Computed values

## F3 H1 Li4 [Pm-3m, no. 221]
DFT (r2SCAN) results
unit-cell volume (8 atoms): 63.09 Å³

## Bi1 F6 Hg1 K1 [P-6, no. 174]
DFT (r2SCAN) results
cell volume (9 atoms): 126.8 Å³